Calculated properties

According to hybrid DFT (HSE06), NaCaSmBr6 (space group #163) (remark: 4f levels left out) has a theoretical minimum vertical gap between the valence and conduction bands of 5.28 eV. According to hybrid DFT (HSE06), GaCr5Se8 (space group C2/m) has a theoretical minimum vertical gap between the valence and conduction bands of 0.95 eV. According to r²SCAN+U, Sm4Mo4O11 (space group #55) (remark: 4f levels left out) has a theoretical minimum vertical gap between the valence and conduction bands of 0.87 eV. At the hybrid DFT (HSE06) level, LiBiO2(OH)2 (space group #14) shows a theoretical minimum vertical gap between the valence and conduction bands of 2.31 eV. According to hybrid DFT (HSE06), C2H3N3O5SZn2 (space group Pnma) has a theoretical minimum vertical gap between the valence and conduction bands of 6.50 eV and a theoretical band gap including spin-orbit coupling of 6.50 eV. At the hybrid DFT (HSE06) level, YBO3 (space group #40) shows a theoretical minimum vertical gap between the valence and conduction bands of 6.90 eV and a theoretical band gap including spin-orbit coupling of 6.36 eV. At the hybrid DFT (HSE06) level, CsCe(CO3)2 (space group C2/c) shows a theoretical minimum vertical gap between the valence and conduction bands of 4.44 eV. According to r²SCAN+rVV10, C7H6N2O3S2 (space group #15) has a theoretical minimum vertical gap between the valence and conduction bands of 3.70 eV. According to DFT (r2SCAN), MgBeSnSiN4 (space group #7) has a theoretical minimum vertical gap between the valence and conduction bands of 3.17 eV. According to hybrid DFT (HSE06), CoV3(PO4)4 (space group #1) has a theoretical minimum vertical gap between the valence and conduction bands of 1.73 eV. At the hybrid DFT (HSE06) level, Cs3Pb2CdCl9 (space group #164) shows a theoretical minimum vertical gap between the valence and conduction bands of 3.81 eV, a theoretical band gap including spin-orbit coupling of 3.06 eV and a theoretical min. direct gap (incl. SOC) of 3.29 eV. At the hybrid DFT (HSE06) level, KLiZnCl4 (space group #11) shows a theoretical minimum vertical gap between the valence and conduction bands of 5.95 eV and a theoretical band gap including spin-orbit coupling of 5.94 eV.